Simulation summary

Compound, Space group, Functional, Remark, Result
C3 Hf1 Zr2, #12, r2SCAN, -, density of states at the Fermi level 0.13 per eV per atom
Ba10 Ca6 Sr1, #12, r2SCAN, -, orbital-resolved DOS at EF for Ba 5d (eV⁻¹ per Ba atom) 1.03; orbital-resolved DOS at EF for Sr 4d (eV⁻¹ per Sr atom) 0.68; orbital-resolved DOS at EF for Ca 3d (eV⁻¹ per Ca atom) 0.49
stibnite-type Bi2S3, -, r2SCAN+D3(BJ), -, lowest zone-center optical phonon frequency (negative if imaginary) 18.83 cm⁻¹
Li1 Na2 Se4 Ta1, #111, r2SCAN+rVV10, -, theoretical minimum vertical band gap in the presence of SOC 3.05 eV
amorphous Nb51Ge17Ti17La15 oxide, -, r2SCAN, a learned potential made the glass, dielectric constant κ (static) 20.375
BaFeSi4O10, P4/ncc, r2SCAN+D4, -, second-order elastic constant C33 96.3 GPa; second-order elastic constant C44 20.1 GPa; second-order elastic constant C66 46.4 GPa
Cr1 O6 S1, #123, CHGNet 0.3.0 (machine-learned potential), -, V/N 11.3 Å³ per atom
B2 Cu1 O6 Sn1, #2, r2SCAN+U, -, 2p-projected electron count per B site in the occupied bands 1.0; B 2p-band center vs. VBM (occupied states) -4.86 eV; 2p-projected electron count per O site in the occupied bands 5.0; O 2p-band center vs. VBM (occupied states) -3.27 eV